Calculated properties

CaCoSr (C2/m) by r²SCAN+rVV10 => electric field gradient (EFG) V_zz at strontium nuclei -4.52 ×10²¹ V/m², strontium electric field gradient (EFG) asymmetry parameter 0.52, size of the Sr NMR quadrupolar coupling C_Q 33.3 MHz, highest NQR transition frequency for Sr 5.43 MHz, electric field gradient (EFG) V_zz at calcium nuclei -1.98 ×10²¹ V/m², calcium electric field gradient (EFG) asymmetry parameter 0.98
CaAuAs (P63/mmc) by r2SCAN => mean force-constant self-term for Ca 51 N/m, mean force-constant self-term for Au 85 N/m, mean force-constant self-term for As 112 N/m
Cu2LaSn2 (C2/m) by r2SCAN => ⟨ε_2^inter⟩ (800–2500 nm) 21
CdZn3S4 (R3m), at 0.5 GPa by Stillinger-Weber (force field) => volume per atom 20.8 A^3/atom